First-principles data

At the r2SCAN level, SrMgAgAu in R3m shows a dNN(Mg–Au) of 2.76 angstrom, a dNN(Mg–Ag) of 2.80 angstrom and a dNN(Sr–Au) of 3.21 angstrom.
According to r2SCAN, the neutral Ba vacancy (VBa) in NiBaS2 in P4/nmm, tetragonal (Ba-rich) has a defect formation energy (no ionic relaxation) of 6.59 eV and a total magnetic moment change ΔM of 0.3 μ_B.
At the r2SCAN level, Co2Sc3 in P-3m1, trigonal shows a maximum spin moment within an atomic sphere of 0.80 μ_B.
At the r2SCAN+U+rVV10 shifted to the HSE06 gap level, MnTlNaCl4 in P21/m, monoclinic shows an energy at which direct absorption first reaches 1 per micrometre of 5.08 eV, a calculated onset–gap separation (E_onset − E_gap) of 0.22 eV, an energy at which direct absorption first reaches 10 per micrometre of 5.40 eV, a direct contribution to the absorption coefficient at 589 nm of 0.00 per μm and a theoretical maximum power conversion efficiency of a 0.5 μm thick solar cell from direct absorption of 0.0 %.
According to r2SCAN+rVV10, zinc telluride (100) with a ThGe (100) overlayer (remark: this method failed a lab check: work of separation) has a separation work of 1.19 J/m².
According to r2SCAN, MoW14V in Cmmm, orthorhombic has a product of resistivity and electron mean free path along the least favourable axis of 10.3 ×10⁻¹⁶ Ω m².
At the r2SCAN level, Ba3Te2O9 in P63/mmc, hexagonal (evaluated at temperature T = 600 K) shows a κ_lat (a axis) of 1.1 W/m-K, a b-axis lattice thermal conductivity of 1.1 W/m-K and a lattice thermal conductivity along the c axis of 1.4 W/m-K.
According to r2SCAN, Ga2ZnRu4Sc in P4/mmm, tetragonal has an abs(CQ) for Ru of 34.6 MHz, a highest NQR transition frequency for Ru of 10.0 MHz, an EFG Vzz (Zn) of 1.57 ×10²¹ V/m², an EFG asymmetry (Zn) of 0.00, an abs(CQ) for Zn of 4.63 MHz and a highest NQR transition frequency for Zn of 1.39 MHz.
According to HSE06, Cd3K2O4 in C2/c, monoclinic has a calculated Eg (direct) of 2.09 eV and a calculated fundamental gap including spin–orbit effects of 2.09 eV.
According to r2SCANh, of the electrons alone, at long wavelengths, half-Heusler BeLiAs has a double refraction of 0.000 and a refractive index (RI) of 2.799.
At the PBEsol+D3 level, silicon(IV) fluoride in I-43m, cubic shows a lowest Γ-point phonon frequency excluding acoustic modes (imaginary reported as negative) of 124.5 cm^-1.
At the LDA level, Rb2CaZn2Se4 in C2/m shows a CBM effective mass of 0.18 mₑ.
According to PBE+D3, powellite (calcium molybdenum oxide) has an elastic stiffness c33 of 121 GPa, an elastic stiffness c44 of 34.1 GPa and an elastic stiffness c66 of 42.4 GPa. Experiment gives it a C33 of 126.5 GPa (single crystal), a C44 of 36.8 GPa (powellite, single crystal, 298 K) and a C66 of 45.1 GPa (single crystal).
According to LDA, Ni4Al3 in I4/mmm, tetragonal (using the Ti3Ni4 cell parameters) has a calculated band gap of 0.00 eV.
At the WC level, ordered Sn0.5Ge0.5 in P3m1, trigonal (under 3 GPa pressure) shows an average DOS within approximately ±0.2 eV of the Fermi level of 0.147 states/eV per atom.
At the r2SCAN level, ScTiCo4Al2 in P4/mmm shows an abs(CQ) for Ti of 2.24 MHz, a highest NQR transition frequency for Ti of 0.443 MHz, an EFG Vzz (Co) of 0.34 ×10²¹ V/m², an EFG asymmetry (Co) of 0.55, an abs(CQ) for Co of 3.47 MHz and a highest NQR transition frequency for Co of 0.720 MHz.